formula	symmetry	functional	result
NiCoMo2P2	P-62m, #189	MACE-MPA-0 (machine-learned potential)	cell volume (18 atoms) 214.2 Å³
AlCo2V4B12	Immm, #71	DFT (r2SCAN)	volume of the unit cell 296.0 Å³; number of formula units Z 2
ScS	P63/mmc	DFT (r2SCAN)	conventional cell volume 72.12 Å³; number of atoms in the cell 4
AgIn2AsS2	I-4m2	PBEsol+D3(BJ)	conventional cell volume (Z = 2) 293.9 Å³; volume per atom 24.49 Å³